DFT results

Within r2SCAN+rVV10 with HSE06 band edges, a HfSiS contact to single-layer MoTe2 (remark: this method failed a lab check: a barrier's change between two contacts, against spectra) is found to have a Schottky barrier to the conduction band of 1.001 eV and a Schottky barrier to the valence band of 0.375 eV.